DFT results

WMo2Ga8 (C2/m, monoclinic) by DFT-r2SCAN => E_hull 84 meV/atom, atomization energy per atom 3.89 eV atom⁻¹, density of states at the Fermi level 0.06 per eV per atom, bare Sommerfeld coefficient 1.6 mJ/(mol K²), volumetric mass density 9.37 g/cm3, E_form (SOC) -0.069 eV atom⁻¹
BaAu3 (R-3m, rhombohedral) by DFT-r2SCAN => E_hull 47 meV/atom, atomization energy per atom 3.68 eV atom⁻¹, density of states at the Fermi level 0.26 per eV per atom, bare Sommerfeld coefficient 2.48 mJ/(mol K²), volumetric mass density 11.5 g/cm3, E_form (SOC) -0.593 eV atom⁻¹
La2Ag2Au3 (Cmcm, orthorhombic) by DFT-r2SCAN => E_hull 28 meV/atom, atomization energy per atom 4.03 eV atom⁻¹, density of states at the Fermi level 0.54 per eV per atom, bare Sommerfeld coefficient 8.96 mJ/(mol K²), volumetric mass density 10.81 g/cm3, E_form (SOC) -0.636 eV atom⁻¹
Zr3Zn (P4/mmm) by DFT-r2SCAN => E_hull 29 meV/atom, atomization energy per atom 4.77 eV atom⁻¹, density of states at the Fermi level 1.01 per eV per atom, bare Sommerfeld coefficient 9.56 mJ/(mol K²), volumetric mass density 6.69 g/cm3